Ti5C2N3 (R-3m) by PBE -> unit cell volume (hexagonal axes) 294.7 Å³, number of formula units Z 3
Al4CoTi (R-3m, no. 166) by PBE -> unit cell volume (hexagonal axes, Z = 3) 308.8 Å³, volume per atom 17.15 Å³
Co3CuRu3 (R3m, no. 160) by r²SCAN (remark: doubtful) -> unit cell volume (hexagonal axes) 261.8 Å³, number of formula units Z 3
S6TiZr (Pm, no. 6) by LDA -> unit cell volume 146.8 Å³, number of formula units Z 1, volume per atom 18.34 Å³
Al2AsP (R3m, no. 160) by r²SCAN -> unit cell volume (hexagonal axes) 260.8 Å³, number of formula units Z 3, volume per atom 21.73 Å³
ZrAl4C4 (P-3m1) by r²SCAN -> unit cell volume (Z = 1) 106.3 Å³
Hf2KLaO6 (Amm2, no. 38) by revPBE -> unit cell volume (Z = 2) 289.2 Å³
I2OSZr (P-1, no. 2) by HSE06+D3 -> unit cell volume (Z = 2) 292.2 Å³, volume per atom 29.22 Å³
AsOPa (P4/nmm, no. 129) by r²SCAN -> unit cell volume (6 atoms) 103.5 Å³
CuGa2O4 (Cmmm, no. 65) by r²SCAN -> unit cell volume (Z = 2) 137.3 Å³
BiCaI3 (C2/m, no. 12) by r2SCAN+rVV10 -> unit cell volume (40 atoms) 1657 Å³
CsN5Zr4 (R-3m, no. 166) by r2SCAN+rVV10 -> unit cell volume (hexagonal axes, 30 atoms) 421.5 Å³, volume per atom 14.05 Å³
CuGa3P2Se2 (Cmm2, no. 35) by HSE06 -> unit cell volume (16 atoms) 340.0 Å³, volume per atom 21.25 Å³
Al3Zr5 (I4/mmm, no. 139) by r²SCAN -> unit cell volume (16 atoms) 321.4 Å³
Cu3Ga (Fm-3m, no. 225) by HISS -> unit cell volume 200.1 Å³, number of atoms in the cell 16
AlGa2P2Sb (I-4m2, no. 119) by r²SCAN -> unit cell volume (Z = 2) 275.1 Å³, volume per atom 22.93 Å³
Ni2O6SiTi (P6322, no. 182) by r2SCAN+U -> unit cell volume 197.2 Å³, number of formula units Z 2
CrSn2 (I4/mmm, no. 139) by r²SCAN -> unit cell volume (Z = 2) 111.3 Å³
Cu2InLa3O9 (P-3c1, no. 165) by r2SCAN+U -> unit cell volume (30 atoms) 372.9 Å³, volume per atom 12.43 Å³
Be4HgSe3Te (P3m1, no. 156) by r²SCAN -> unit cell volume (9 atoms) 182.3 Å³
B6ErHoOs (Pbam, no. 55) by r2SCAN+rVV10 -> unit cell volume (36 atoms) 375.8 Å³, volume per atom 10.44 Å³
Cl8NbTa (C2, no. 5) by MACE-MPA-0+D3(BJ) (machine-learned potential) -> unit cell volume 498.3 Å³, number of formula units Z 2
RbMgSbI6 (P312) by PBEsol -> unit cell volume (Z = 1) 403.7 Å³
Li3MnO6Te (C2, no. 5) by r2SCAN+U -> unit cell volume (22 atoms) 225.5 Å³, volume per atom 10.25 Å³